When Rh8CoNi [P2/m] is calculated with PBEsol+DMFT, the maximum long-time d-shell magnetic moment in the paramagnetic phase is 1.199 μB, the largest equal-time local magnetic moment of any d shell is 1.799 μB and the mass enhancement m*/m is 1.776.